compound; symmetry; case; theory; result
MgSiN₂(100) with a VP(101̄0) overlayer; -; -; r2SCAN+rVV10; "shortest distance across 1.86 Å; interface dipole 0.90 eV"
Mn2ZnIn; P4/mmm; -; r2SCAN meta-GGA; "mean Bader charge (Mn) 0.34 e; mean Bader charge (Zn) -0.32 e; mean Bader charge (In) -0.37 e"
K₂ScBiTe₄; P2/m; point defect Cl_Te (next to 2 Bi, 3 K and 1 Sc), 1 in every 16 substituted; r2SCAN meta-GGA; "lattice constant a 7.819 Å; lattice constant b 4.424 Å; lattice constant c 8.459 Å; mean distance from the doped site to its 6 nearest neighbours 3.295 Å; change in volume per atom -0.235 %"
SmLuS3; Cmcm; -; r2SCAN meta-GGA; mean electron effective mass 0.55 electron masses
ZnSiO₃ (zinc metasilicate); R32; under biaxial strain of -1.5% in the (0001) plane; DFT (PBEsol); calculated band gap 3.36 eV
NiAs-type barium oxide; P6₃/mmc; P63/mmc starting geometry; DFT-LDA; volume 19.4 Å³ per atom
YMn₃Ga₂; P6/mmm; -; r2SCAN meta-GGA; formation energy -0.35 eV per atom
La15Mg4In; P4/mmm; -; r2SCAN meta-GGA; "width of hyperbolic range 0.00 eV; mean interband ε2 from 800 to 2500 nm 42"
Sc6P2Se3S; C2/m; -; r2SCAN meta-GGA; "field gradient Vzz (P) 0.10 ×10²¹ V/m²; field gradient's asymmetry (P) 0.23; field gradient Vzz (S) -0.27 ×10²¹ V/m²; field gradient's asymmetry (S) 0.98; quadrupole coupling size (S) 0.461 MHz; highest NQR line (S) 0.264 MHz"
InAl3As2P2; Pm; -; vdW-DF2; calculated band gap 1.79 eV
Hg0.4375Zn0.5625Se/MgS0.25Se0.75 on InP(110); -; -; HSE06 with spin–orbit coupling; "electron barrier from the first layer into the second 1.468 eV; hole barrier from the first layer into the second 1.165 eV; calculated first layer's gap 0.981 eV; calculated second layer's gap 3.614 eV"
WO₂F₂ (tungsten difluoride dioxide); Cmcm; at a temperature of 300 K; r2SCAN+rVV10; "median speed (heat carriers along the worst direction) 1.1 km/s; median lifetime (heat carriers along the worst direction) 6.5 ps"
ScCuSi; Pnma; -; r2SCAN meta-GGA; volume 15.5 Å³ per atom
Rb2LiSbF6; Fm-3m; -; r2SCAN meta-GGA; "energy above hull 100 meV/atom; cohesive energy 3.89 eV/atom; density 4.36 g/cm³; formation energy with spin-orbit coupling -2.792 eV/atom"
MgO₂ (magnesium peroxide); Cmcm; -; MACE-MPA-0+D3(BJ) (machine-learned potential); lowest optical phonon at the zone centre (negative if imaginary) -91.52 cm⁻¹
Tl₂NiMnO₆; R3; -; r2SCAN+U; bulk modulus 161 GPa